A Ga_Ir[0] center (site 2 of 3) in yttrium iridium gallium germanide Y2Ir4GaGe3 (#115) (cell size N_atoms = 30) was studied in r²SCAN+SOC, where its average DOS within approximately ±0.4 eV of the Fermi level equals 0.487 states/eV per atom.

Within DFT (LDA), the tantalum vanadium carbide Ta5VC6 (#164) is found to have an average DOS within approximately ±0.4 eV of the Fermi level of 0.365 states/eV per atom.

Within DFT (LDA), Y3ZnAlIn intermetallic (#139) is found to have an average DOS within approximately ±0.4 eV of the Fermi level of 0.630 states/eV per atom.

Within DFT (PBEsol), the tungsten oxide WO2 (#14) is found to have an average DOS within approximately ±0.4 eV of the Fermi level of 0.213 states/eV per atom.